r²SCAN + spin-orbit coupling predicts that C10H7N3O (P-1) has a valence spin splitting of 0.00 meV, a valence spin splitting coefficient α of 0.00 eV Å, a conduction spin splitting of 0.00 meV and a conduction spin splitting coefficient α of 0.00 eV Å.